DFT results

With r²SCAN, we obtain for LaSeO$_{4}$Cl (C2/m, no. 12) a chlorine 3p occupation number per atom of 5.4, an occupied Cl 3p band center relative to the valence band maximum of -0.84 eV, an oxygen 2p occupation number per atom of 4.8 and an occupied O 2p band center relative to the valence band maximum of -2.98 eV. With r²SCAN, we obtain for Cu$_{3}$Ra$_{2}$O$_{4}$Br$_{2}$ (I4/mmm, no. 139) an O atomic magnetic moment μ(O) of 0.07 μB.